Simulation summary

MACE-MPA-0 (machine-learned potential) gives NaScSn2O6 [I-42m] a cell volume V (20 atoms) of 249.9 Å³.